Calculated properties

Formula; Space group; Method; Result; experiment
Bi₂O₂(TeO₃); Aem2, orthorhombic; r2SCAN+rVV10; "elastic shear modulus 30.6 GPa; tensile modulus 77.3 GPa; Poisson's coefficient ν 0.26; theoretical density 7.97 g/cm^3; bulk modulus 54.0 GPa; universal anisotropy index (5G_V/GR + KV/KR − 6) 0.15"; density 7.78 g/cm³ (smirnite, specific gravity)
LaY₂Mg₆; P6/mmm, hexagonal; r2SCAN; "elastic shear modulus 25.3 GPa; tensile modulus 62.1 GPa; Poisson's coefficient ν 0.23; theoretical density 3.15 g/cm^3; bulk modulus 37.4 GPa; universal anisotropy index (5G_V/GR + KV/KR − 6) 0.50"; -
CaZnSn2; P4/mmm; r2SCAN; "elastic shear modulus 19.9 GPa; tensile modulus 52.7 GPa; Poisson's coefficient ν 0.32; theoretical density 5.97 g/cm^3; bulk modulus 49.6 GPa; universal anisotropy index (5G_V/GR + KV/KR − 6) 0.19"; -
LaMn2Al10; Cmcm; r2SCAN; "elastic shear modulus 61.8 GPa; tensile modulus 149 GPa; Poisson's coefficient ν 0.21; theoretical density 3.97 g/cm^3; bulk modulus 85.6 GPa; universal anisotropy index (5G_V/GR + KV/KR − 6) 0.14"; -
Lu₂FeB₆; Pbam, orthorhombic; r2SCAN; "elastic shear modulus 202 GPa; tensile modulus 460 GPa; Poisson's coefficient ν 0.14; theoretical density 8.99 g/cm^3; bulk modulus 211 GPa; universal anisotropy index (5G_V/GR + KV/KR − 6) 0.09"; -
ScMg2Ga6; P6/mmm; r2SCAN; "elastic shear modulus 24.5 GPa; tensile modulus 65.9 GPa; Poisson's coefficient ν 0.34; theoretical density 5.32 g/cm^3; bulk modulus 68.7 GPa; universal anisotropy index (5G_V/GR + KV/KR − 6) 0.41"; -
Ti₅ZnGa₃; P6₃/mcm, hexagonal; r2SCAN; "elastic shear modulus 79 GPa; tensile modulus 195 GPa"; -
K3WOS3Cl; Pca21; r2SCAN+rVV10; "elastic shear modulus 12.7 GPa; tensile modulus 32.1 GPa; Poisson's coefficient ν 0.26; theoretical density 3.16 g/cm^3; bulk modulus 22.4 GPa; universal anisotropy index (5G_V/GR + KV/KR − 6) 0.02"; -
Ca₄AgIn₁₂; Im3̄m, cubic; r2SCAN; "elastic shear modulus 20.1 GPa; tensile modulus 52.5 GPa; Poisson's coefficient ν 0.31; theoretical density 6.25 g/cm^3; bulk modulus 45.3 GPa; universal anisotropy index (5G_V/GR + KV/KR − 6) 0.10"; -
NaTl5Pb5; Cm; r2SCAN; "elastic shear modulus 8 GPa; tensile modulus 22 GPa"; -
Sc₂Rh₅P₂; P4/mmm, tetragonal; r2SCAN; "elastic shear modulus 92 GPa; tensile modulus 237 GPa"; -
C₁₇H₁₅NO₄; P1, triclinic; r2SCAN+rVV10; "elastic shear modulus 4.5 GPa; tensile modulus 12.1 GPa; Poisson's coefficient ν 0.35; theoretical density 1.46 g/cm^3; bulk modulus 12.4 GPa; universal anisotropy index (5G_V/GR + KV/KR − 6) 3.7"; -
CaCl₂·2H₂O; Pbcn, orthorhombic; r2SCAN+rVV10; "elastic shear modulus 8.4 GPa; tensile modulus 21.7 GPa; Poisson's coefficient ν 0.30; theoretical density 1.93 g/cm^3; bulk modulus 17.4 GPa; universal anisotropy index (5G_V/GR + KV/KR − 6) 1.7"; density 1.85 g/cm³ (298 K)
NaZn(SO₄)F; C2/c, monoclinic; r2SCAN; "elastic shear modulus 30.4 GPa; tensile modulus 79.8 GPa; Poisson's coefficient ν 0.31; theoretical density 3.65 g/cm^3; bulk modulus 68.8 GPa; universal anisotropy index (5G_V/GR + KV/KR − 6) 0.92"; -
Ho2Mg; Cmcm; r2SCAN+rVV10; "elastic shear modulus 18 GPa; tensile modulus 48 GPa"; -
Ba₂ZnGe₂O₇; P4̄2₁m, tetragonal; r2SCAN; "elastic shear modulus 36 GPa; tensile modulus 94 GPa"; -
colquiriite LiCaAlF₆; -; r2SCAN+rVV10; "elastic shear modulus 40 GPa; tensile modulus 102 GPa"; Young's modulus 96 GPa (trigonal, 300 K)
K₂CuV₂O₆(O₂); Pc, monoclinic; r2SCAN+U; "elastic shear modulus 16 GPa; tensile modulus 42 GPa"; -
NaAg₃Ga₂; P6/mmm, hexagonal; r2SCAN; "elastic shear modulus 31 GPa; tensile modulus 80 GPa"; -
NZP-type NaZr₂(AsO₄)₃; -; r2SCAN; "elastic shear modulus 41.1 GPa; tensile modulus 106 GPa; Poisson's coefficient ν 0.29; theoretical density 3.66 g/cm^3; bulk modulus 78.7 GPa; universal anisotropy index (5G_V/GR + KV/KR − 6) 0.29"; -
YFe2Ge2; I4/mmm; r2SCAN; "elastic shear modulus 58.0 GPa; tensile modulus 149 GPa; Poisson's coefficient ν 0.28; theoretical density 6.88 g/cm^3; bulk modulus 113 GPa; universal anisotropy index (5G_V/GR + KV/KR − 6) 0.29"; -
AgAlO₂; P6₃/mmc, hexagonal; r2SCAN; "elastic shear modulus 63.5 GPa; tensile modulus 170 GPa; Poisson's coefficient ν 0.34; theoretical density 6.29 g/cm^3; bulk modulus 172 GPa; universal anisotropy index (5G_V/GR + KV/KR − 6) 7.6"; -
Ba3V2O8; R-3m; r2SCAN; "elastic shear modulus 35 GPa; tensile modulus 92 GPa"; -
NbIrAl₂; P4/mmm, tetragonal; r2SCAN; "elastic shear modulus 105 GPa; tensile modulus 266 GPa; Poisson's coefficient ν 0.27; theoretical density 9.37 g/cm^3; bulk modulus 188 GPa; universal anisotropy index (5G_V/GR + KV/KR − 6) 0.59"; -
LaMg₂AuGa; I4mm, tetragonal; r2SCAN; "elastic shear modulus 23.6 GPa; tensile modulus 63.1 GPa; Poisson's coefficient ν 0.34; theoretical density 6.55 g/cm^3; bulk modulus 65.0 GPa; universal anisotropy index (5G_V/GR + KV/KR − 6) 0.54"; -
Zr4O5N2; P1; r2SCAN; "elastic shear modulus 113 GPa; tensile modulus 291 GPa; Poisson's coefficient ν 0.28; theoretical density 5.97 g/cm^3; bulk modulus 224 GPa; universal anisotropy index (5G_V/GR + KV/KR − 6) 0.32"; -
Ta₃Nb₄; I4/mmm, tetragonal; r2SCAN; "elastic shear modulus 44.6 GPa; tensile modulus 124 GPa; Poisson's coefficient ν 0.39; theoretical density 12 g/cm^3; bulk modulus 187 GPa; universal anisotropy index (5G_V/GR + KV/KR − 6) 0.21"; -
Pt₇Cu; Fm3̄m, cubic; r2SCAN; "elastic shear modulus 79 GPa; tensile modulus 215 GPa"; -
Pt₇CdSi₂; I4/mmm, tetragonal; r2SCAN; "elastic shear modulus 65 GPa; tensile modulus 178 GPa"; -
Sr₂RuIrSi₂; P4̄m2, tetragonal; r2SCAN; "elastic shear modulus 34.2 GPa; tensile modulus 79.3 GPa; Poisson's coefficient ν 0.16; theoretical density 5.87 g/cm^3; bulk modulus 22.8 GPa; universal anisotropy index (5G_V/GR + KV/KR − 6) 4.7"; -
Au₄In₃Sn₂Sb; P3m1, trigonal; r2SCAN; "elastic shear modulus 15.7 GPa; tensile modulus 44.1 GPa; Poisson's coefficient ν 0.41; theoretical density 10.4 g/cm^3; bulk modulus 77.8 GPa; universal anisotropy index (5G_V/GR + KV/KR − 6) 0.86"; -
Sc₅NS₄; I4/m, tetragonal; r2SCAN; "elastic shear modulus 67.6 GPa; tensile modulus 167 GPa; Poisson's coefficient ν 0.24; theoretical density 3.69 g/cm^3; bulk modulus 106 GPa; universal anisotropy index (5G_V/GR + KV/KR − 6) 0.32"; -